Calculated properties

Formula, Symmetry, Functional, Result, lab value
Tl4NpO5, I4/m, r²SCAN+U, energy above hull (E_hull) 0.0 meV/atom; crystal density 9.70 g/cc, -
C28H18N6, P-1, r²SCAN+rVV10, energy above hull (E_hull) 265 meV/atom; cohesive energy per atom 5.42 eV/atom; crystal density 1.49 g/cc, -
wadeite-type Rb2SnSi3O9, -, r2SCAN, energy above hull (E_hull) 0.0 meV/atom; cohesive energy per atom 5.64 eV/atom; crystal density 4.02 g/cc; E_form (SOC) -2.682 eV/atom, -
CsAgH2, I-42d, r2SCAN, energy above hull (E_hull) 10 meV/atom; cohesive energy per atom 2.19 eV/atom; crystal density 5.15 g/cc, -
silver antimony sulfide, Pnma, r²SCAN+rVV10, energy above hull (E_hull) 16 meV/atom; cohesive energy per atom 3.27 eV/atom; crystal density 5.25 g/cc; E_form (SOC) -0.238 eV/atom, "AgSbS2 (miargyrite, C2/c): density = 5.25 g/cm³ (specific gravity of mineral); AgSbS2 (phase not stated): formation enthalpy = -103 kJ/mol (298 K, EMF)"
Cs2OsI2Cl4, I4/mmm, r²SCAN+rVV10, energy above hull (E_hull) 28 meV/atom; cohesive energy per atom 3.33 eV/atom; crystal density 4.79 g/cc; E_form (SOC) -1.298 eV/atom, -
Rh2TeSeBr2, Cm, r²SCAN+rVV10, energy above hull (E_hull) 11 meV/atom; cohesive energy per atom 3.84 eV/atom; crystal density 6.63 g/cc; E_form (SOC) -0.534 eV/atom, -
Ba2CaWN4, Fddd, r2SCAN, energy above hull (E_hull) 12 meV/atom; cohesive energy per atom 5.36 eV/atom; crystal density 6.30 g/cc; E_form (SOC) -1.194 eV/atom, -